- IrMgSr₃O₆(011̄2) slab (space group R3̄c), terminated by half a plane of O over half a plane of O and SrMg and, on the other side, terminated by half a plane of O over half a plane of O, Sr, O, Ir, O, Sr, O, O and SrMg: r2SCAN meta-GGA surface energy averaged over both terminations 1.26 J m-2, average tensile surface stress (τ11 + τ22)/2 0.5 N/m